DFT results

CoScSi [Pnma] by DFT (r2SCAN) -> total spin moment 0.00 μB/formula unit
GaFeMo2N [P4/mmm] by DFT (r2SCAN) -> total magnetic moment 1.53 μB per formula unit